First-principles data

formula & space group & case & functional & remark & result \\
\hline
Sn₃S₅Se & Cm & - & r²SCAN+D3(BJ) & doubtful & harmonic mean of the directional hole effective masses 0.626 m_0 \\
SrK₂SiO₄ & I4̄2m & - & PBEsol & doubtful & harmonic mean of the directional hole effective masses 2.585 m_0 \\
MgBiS2I & C2/m & - & HSE06 & - & harmonic mean of the directional hole effective masses 0.768 m_0; Hill-averaged shear modulus GH 22.67 GPa; aggregate Young's modulus Y (VRH) 55.74 GPa; highest phonon frequency at q = 0 for the cell used in the calculation 319.7 cm^-1; νH 0.230; longitudinal acoustic velocity (polycrystalline average) 3.447 km/s \\
Zn₂SrBaO₂S₂ & P3m1 & - & MVS & - & harmonic mean of the directional hole effective masses 1.304 m_0 \\
Sn₂Pb₄S₃Se₃ & C2/m & - & r²SCAN & doubtful: the gap is so narrow that the bands may be inverted & harmonic mean of the directional hole effective masses 0.100 m_0 \\
Mg2V2IBr7 & Cm & - & r²SCAN+D3(BJ) & not the ground state & harmonic mean of the directional hole effective masses 2.662 m_0; highest phonon frequency at q = 0 for the cell used in the calculation 281.4 cm^-1; highest spin moment of any atom 2.699 Bohr magnetons; energy of mixing ΔE_mix (reference states: MgVI₄ and MgVBr₄, both in space group P2/m) 5.696 meV per atom \\
InGa4P3As2 & Imm2 & - & r²SCAN & - & harmonic mean of the directional hole effective masses 0.185 m_0 \\
InCd₂SbO₆ & R3 & - & r²SCAN & - & harmonic mean of the directional hole effective masses 2.407 m_0 \\
titanium disulfide & I4̄2d & - & WC & doubtful & harmonic mean of the directional hole effective masses 2.536 m_0 \\
SrCaMgH₆ (strontium calcium magnesium hydride) & P3̄m1 & superlattice with a 2 + 2 repeat & HSE06 & - & harmonic mean of the directional hole effective masses 0.463 m_0 \\
barium aluminate & P6₃22 & uniaxial ε_[0001] = +2.4%, ε⊥ = 0 & HSE06 & doubtful & harmonic mean of the directional hole effective masses 2.013 m_0 \\
SrHgGeSe4 & Ama2 & - & HLE16 & - & harmonic mean of the directional hole effective masses 0.923 m_0 \\